DFT results

formula & space group & theory & result \\
\hline
AgIn$_3$P$_2$Se$_2$ & P$\bar{4}$m2, tetragonal & r²SCAN+rVV10 & average QTAIM charge of Ag 0.33 e; average QTAIM charge of In 1.02 e; average QTAIM charge of P -0.95 e; average QTAIM charge of Se -0.75 e \\
La5Te4S & I4/mmm & r²SCAN+rVV10 & average QTAIM charge of La 1.49 e; average QTAIM charge of Te -1.46 e; average QTAIM charge of S -1.61 e \\
CmAsO$_3$ & P2$_1$/m, monoclinic & DFT (r2SCAN) & mean net atomic charge of curium from Bader analysis 2.20 e; average QTAIM charge of As 1.71 e; average QTAIM charge of O -1.30 e \\
Na2PbMnCl6 & R3 & r²SCAN+U+rVV10 & average QTAIM charge of Na 0.88 e; average QTAIM charge of Pb 1.34 e; average QTAIM charge of Mn 1.47 e; average QTAIM charge of Cl -0.76 e \\
sodium gallium bromide (NaGa$_2$Br$_3$) & I4/mmm, tetragonal & r²SCAN+rVV10 & average QTAIM charge of Na 0.88 e; average QTAIM charge of Ga 0.66 e; average QTAIM charge of Br -0.73 e \\
Ba-Au-Sn compound BaAu$_3$Sn & I4mm, tetragonal & DFT (r2SCAN) & average QTAIM charge of Ba 1.40 e; average QTAIM charge of Au -0.62 e; average QTAIM charge of Sn 0.46 e \\
potassium thallium silver iodide (KTlAgI$_3$) & P2$_1$/m, monoclinic & r²SCAN+rVV10 & average QTAIM charge of K 0.81 e; average QTAIM charge of Tl 0.62 e; average QTAIM charge of Ag 0.30 e; average QTAIM charge of I -0.58 e \\
W-Mn-Fe compound W$_2$MnFe$_3$ & R$\bar{3}$m, rhombohedral & DFT (r2SCAN) & average QTAIM charge of W 0.19 e; average QTAIM charge of Mn 0.15 e; average QTAIM charge of Fe -0.18 e \\
GaPoI & Pnnm & r²SCAN+rVV10 & average QTAIM charge of Ga 0.60 e; average QTAIM charge of Po -0.15 e; average QTAIM charge of I -0.45 e \\
calcium rhodium palladium antimonide (Ca$_2$RhPd$_3$Sb$_4$) & P$\bar{4}$m2, tetragonal & DFT (r2SCAN) & average QTAIM charge of Ca 1.47 e; average QTAIM charge of Rh -0.69 e; average QTAIM charge of Pd -0.73 e; average QTAIM charge of Sb -0.02 e \\
Ti$_3$CO & C2/c, monoclinic & DFT (r2SCAN) & average QTAIM charge of Ti 1.23 e; average QTAIM charge of C -2.20 e; average QTAIM charge of O -1.48 e \\
Dy-Pt-Ga compound Dy$_3$Pt$_2$Ga$_9$ & Immm, orthorhombic & DFT (r2SCAN) & average QTAIM charge of Dy 1.55 e; average QTAIM charge of Pt -1.44 e; average QTAIM charge of Ga -0.19 e \\
Ca-Ag-Zn compound Ca$_3$Ag$_2$Zn$_9$ & Immm, orthorhombic & DFT (r2SCAN) & average QTAIM charge of Ca 1.37 e; average QTAIM charge of Ag -0.55 e; average QTAIM charge of Zn -0.33 e \\
Sc-Pd-Ga compound Sc$_3$Pd$_{12}$Ga & P4/mmm, tetragonal & DFT (r2SCAN) & average QTAIM charge of Sc 1.66 e; average QTAIM charge of Pd -0.47 e; average QTAIM charge of Ga 0.67 e \\
Sc$_4$BCl$_6$ & Pbam, orthorhombic & DFT (r2SCAN) & average QTAIM charge of Sc 1.73 e; average QTAIM charge of B -2.35 e; average QTAIM charge of Cl -0.76 e \\
YMoN3 & C2/c & DFT (r2SCAN) & average QTAIM charge of Y 2.14 e; average QTAIM charge of Mo 2.25 e; average QTAIM charge of N -1.46 e \\